monoclinic MoO₂ (101̄)/ZnTe (110)
functional: r²SCAN+rVV10
remark: this method failed a lab check: work of separation
work of separation: 0.50 J m⁻²

I41/amd ScPO4(110) on P-3m1 BaMg2Bi2(0001)
functional: r²SCAN+rVV10
work of separation: 0.46 J m⁻²
minimum interfacial distance: 2.05 angstrom
interfacial dipole: 0.01 eV

F-43m InSb(110) on P42/mnm NiF2(110)
functional: r²SCAN+rVV10
work of separation: 0.885 J m⁻²
minimum interfacial distance: 2.28 angstrom
interfacial dipole: -1.25 eV

Cu₂CdSiTe₄ (001)/HfS₂ (0001)
functional: r²SCAN+rVV10
work of separation: 0.31 J m⁻²
minimum interfacial distance: 2.31 angstrom
interfacial dipole: -0.47 eV

Fm-3m PbS(100) on Pm-3m UO3(100)
functional: r²SCAN+rVV10
work of separation: 0.352 J m⁻²
minimum interfacial distance: 2.79 angstrom
interfacial dipole: -0.973 eV

Hf₃Ge₂ (110)/NaBr (110)
functional: r²SCAN+rVV10
remark: this method failed a lab check: work of separation
work of separation: 0.910 J m⁻²

P42/mnm IrO2(100) on Fd-3m YRh2(110)
functional: r²SCAN+rVV10
work of separation: 4.11 J m⁻²
minimum interfacial distance: 2.03 angstrom
contact potential difference: 2.46 eV

MgCN₂ (011̄2)/SiO₂ (001) (P4₁2₁2)
functional: r²SCAN+rVV10
work of separation: 1.47 J m⁻²
minimum interfacial distance: 1.78 angstrom
interfacial dipole: -4.85 eV

SrCN₂ (011̄2)/SnO₂ (110)
functional: r²SCAN+rVV10
work of separation: 1.53 J m⁻²
minimum interfacial distance: 2.18 angstrom
interfacial dipole: -2.58 eV

ZnAs (001)/GeSe (100)
functional: r²SCAN+rVV10
work of separation: 0.42 J m⁻²
minimum interfacial distance: 2.48 angstrom
interfacial dipole: 0.24 eV

Co₂MnGe (100)/Ni₃Sn₄ (001)
functional: r²SCAN+rVV10
work of separation: 3.91 J m⁻²
minimum interfacial distance: 2.45 angstrom
contact potential difference: -0.13 eV

NaInS₂ (101̄4)/Mg₂Ge (111)
functional: r²SCAN+rVV10
work of separation: 0.78 J m⁻²
minimum interfacial distance: 2.46 angstrom
interfacial dipole: 0.38 eV

YB₂ (101̄1)/SrBiO₃ (010)
functional: r²SCAN+rVV10
remark: this method failed a lab check: work of separation
work of separation: 4.02 J m⁻²

BaZnO₂ (011̄2)/ScNiSb (100)
functional: r²SCAN+rVV10
work of separation: 1.77 J m⁻²
minimum interfacial distance: 1.80 angstrom
interfacial dipole: -0.785 eV

Bi (0001) deposited on MoSi₂ (101)
functional: r²SCAN+rVV10
work of separation: 0.97 J m⁻²
effective work of adhesion min(W_sep, 2γ_metal): 0.62 J m⁻²
wetting angle θ: 0 °
equilibrium interface separation deq: 2.10 angstrom

MgAl₂Se₄ (0001)/SrWO₄ (101)
functional: r²SCAN+rVV10
work of separation: 0.26 J m⁻²
minimum interfacial distance: 3.20 angstrom
interfacial dipole: 0.14 eV

BiInO₃ (010)/cubic CdS (110)
functional: r²SCAN+rVV10
work of separation: 1.15 J m⁻²
minimum interfacial distance: 2.20 angstrom
interfacial dipole: -1.08 eV

Cmcm CaAg(111) on Fm-3m Au(111), fit 2
functional: r²SCAN+rVV10
work of separation: 2.27 J m⁻²
minimum interfacial distance: 2.73 angstrom
contact potential difference: -2.11 eV

MgB₂ (101̄1)/Ni₂Si (001)
functional: r²SCAN+rVV10
work of separation: 3.23 J m⁻²
minimum interfacial distance: 1.97 angstrom
contact potential difference: -0.976 eV

t-ZrO₂ (001)/LiF (100), fit 2
functional: r²SCAN+rVV10
work of separation: 0.538 J m⁻²
minimum interfacial distance: 1.89 angstrom
interfacial dipole: 1.01 eV

AuSn (101̄0)/ZnSiAs₂ (100)
functional: r²SCAN+rVV10
remark: this method failed a lab check: work of separation
work of separation: 0.79 J m⁻²

TiAl₃ (001)/Gd₃NbO₇ (010)
functional: r²SCAN+rVV10
remark: this method failed a lab check: work of separation
work of separation: 1.24 J m⁻²

BiOI (001)/GaAs (100)
functional: r²SCAN+rVV10
work of separation: 0.337 J m⁻²
minimum interfacial distance: 3.34 angstrom

Ba₃V₂O₈ (011̄2)/PdS₂ (001)
functional: r²SCAN+rVV10
work of separation: 0.331 J m⁻²
minimum interfacial distance: 2.77 angstrom
interfacial dipole: -0.418 eV